DFT results

| formula | symmetry | method | result |
|---|---|---|---|
| Au3CuAg2 | C2/m | r2SCAN | conventional cell volume 197.7 Å³; number of formula units Z 2 |
| cubic manganese gallium nitride (Mn3GaN) | Pm-3m | r2SCAN | volume of the conventional unit cell 63.25 Å³; number of formula units Z 1 |